Simulation summary

K(110)/SrO(001) / r2SCAN+rVV10 / interfacial distance: 3.38 angstrom
NiAl(110)/La$_2$O$_3$(0001) / r2SCAN+rVV10 / interfacial distance: 2.07 angstrom
Sc(0001)/MoO$_2$(010) / r2SCAN+rVV10 / interfacial distance: 0.70 angstrom
Pb(111)/MgO(110) / r2SCAN+rVV10 / interfacial distance: 2.53 angstrom
Cu(001)/BaF$_2$(110) / r2SCAN+rVV10 / interfacial distance: 2.44 angstrom
Ag(001)/AlF$_3$(01$\bar{1}$2) / r2SCAN+rVV10 / interfacial distance: 2.12 angstrom
Mo(110)/Li$_3$PO$_4$(010) / r2SCAN+rVV10 / interfacial distance: 2.45 angstrom
Ag(111)/CaO(001) / r2SCAN+rVV10 / interfacial distance: 2.83 angstrom
CuAu(101)/AlF$_3$(10$\bar{1}$0) / r2SCAN+rVV10 / interfacial distance: 2.33 angstrom
Au(001)/Y$_2$O$_3$(110) / r2SCAN+rVV10 / interfacial distance: 2.33 angstrom
Zr(0001)/CoSi(001) / r2SCAN+rVV10 / interfacial distance: 1.91 angstrom
Os(0001)/Sn-terminated SrSnO$_3$(010) / r2SCAN+rVV10 / interfacial distance: 2.04 angstrom
Pd(001) on SiO2(0001) (quartz structure) / r2SCAN+rVV10 / interfacial distance: 2.88 angstrom
TiAl(101)/BeAl$_2$O$_4$(100) / r2SCAN+rVV10 / interfacial distance: 2.05 angstrom
Ni(001)/α-cristobalite-structured SiO$_2$(111) / r2SCAN+rVV10 / interfacial distance: 1.69 angstrom
Ag(111) on LaInO3(010) (orthorhombic perovskite structure) / r2SCAN+rVV10 / interfacial distance: 1.94 angstrom
Pb(111)/YTaO$_4$(010) / r2SCAN+rVV10 / interfacial distance: 2.94 angstrom
Ni(001) on CdF2(111) (fluorite structure) / r2SCAN+rVV10 / interfacial distance: 1.69 angstrom
Bi(0001)/WO$_2$(100) / r2SCAN+rVV10 / interfacial distance: 2.32 angstrom
Cu(001)/LaScO$_3$(100) / r2SCAN+rVV10 / interfacial distance: 1.76 angstrom
Rh(111) on Li2O(110) (antifluorite structure) / r2SCAN+rVV10 / interfacial distance: 2.23 angstrom
Al(111)/AlF$_3$(11$\bar{2}$0) / r2SCAN+rVV10 / interfacial distance: 2.71 angstrom
Ru(0001)/HfGeO$_4$(001) / r2SCAN+rVV10 / interfacial distance: 1.49 angstrom
Pd(111)/KCl(001) / r2SCAN+rVV10 / interfacial distance: 2.72 angstrom